Calculated properties

Q: What does DFT-PBEsol give for Ti3NbAl2 (space group #164)?
A: The density ρ is 4.96 g/cm^3, the formation energy with respect to competing phases is 3 meV atom⁻¹ and the electronic density of states at the Fermi level N(EF) is 1.02 per eV per atom.